{"formula": "Ti2NbP2 (titanium niobium phosphide)", "sg": "P4/mbm", "xc": "r²SCAN", "unit-cell volume (10 atoms) [Å³]": 147.3}